DFT results

CaIrSn₂(001) surface in No. 63, Sn termination above CaIr by r²SCAN → scalar surface stress ½ Tr f (positive if tensile) 0.5 N/m
ZnMn(SeO₄)₂ in No. 119 by r2SCAN+U → electron occupation of the 3d subshell per zinc atom 10, barycentre of the filled part of the Zn 3d band referenced to the valence band edge Ev -4.89 eV, electron occupation of the 3d subshell per manganese atom 5.1, barycentre of the filled part of the Mn 3d band referenced to the valence band edge Ev -1.41 eV, electron occupation of the 4p subshell per selenium atom 1.4, barycentre of the filled part of the Se 4p band referenced to the valence band edge Ev -6.20 eV
Ta₃Mn₂Rh in No. 123 by r²SCAN → shear modulus of elasticity 92.5 GPa, elastic modulus 247 GPa, Poisson's ratio (μ) 0.34, mass density 14.2 g/cm³, bulk modulus −V(∂P/∂V) 251 GPa, elastic anisotropy index Aᵁ 0.27
KPdScCl6 in P312 by r2SCAN+rVV10 → effective mass of electrons 12.00 mₑ
Cd3Co on amorphous Al2O3 by r2SCAN with HSE06 band edges (remark: a learned potential made the glass; doubtful) → hole injection barrier 4.375 eV
C₁₃H₁₀CdCl₂N₆ in No. 2 by r2SCAN+rVV10 → zz component of the Cd electric-field-gradient tensor in its principal axis system -8.23 ×10²¹ V/m², asymmetry parameter of the electric field gradient at Cd 0.56
TaNb₃Ir₄ in No. 51 by r²SCAN → average Bader charge of Ta 1.31 e, average Bader charge of Nb 1.25 e, average Bader charge of Ir -1.26 e
WMo₃Se₂S₆ in No. 187 by r2SCAN+rVV10 → Mo–S nearest-neighbor distance 2.41 Å, W–Se nearest-neighbor distance 2.51 Å
Ta₂V₃Ge in No. 194 by r²SCAN → enthalpy of formation -0.3 eV per atom
LaRh₅P₃ in No. 63 by r²SCAN → density of electronic states at εF 0.45 per eV per atom
Zr₆CoAl₂(11-20) surface in No. 189, 2 Zr termination above CoAl₂ by r²SCAN → E_vac − EF 3.5 eV
CsRbBr₄ in No. 12 by SG4 → enthalpy of formation -1.3 eV per atom
Sc₄SbTe₄ in No. 12 by r2SCAN+rVV10 (remark: metallic, and in good metals electrons carry most of the heat) → bulk/shear modulus ratio 1.47, longitudinal sound velocity 4.24 km/s, shear wave velocity 2.54 km/s, Debye velocity 2.81 km/s, Debye temperature θD 277 K, minimum lattice contribution to the thermal conductivity 0.57 W/(m·K)
ZnCrF₆ in No. 148, -2.4% axial strain in the [0001] direction by HISS → lowest zone-centre optic mode frequency (negative when imaginary) 84.09 cm-1
a-O-Al (40 at.% Al, balance O), palladium at the aluminum position (PdAl), site-mean value, Fermi energy at the valence band edge, chemical potentials from face-centered cubic palladium and face-centered cubic aluminum by r²SCAN (remark: the same calculation in HSE06 failed its lab check; a learned potential made the glass) → formation energy for q = +1 7.68 eV, formation energy for q = 0 8.20 eV, formation energy for q = -1 9.75 eV, formation energy for q = -2 12.55 eV, formation energy for q = -3 16.15 eV
Zr₅Si₃/Si(111) stack, with Ba segregation by r²SCAN → interface energy E_int 0.90 J m-2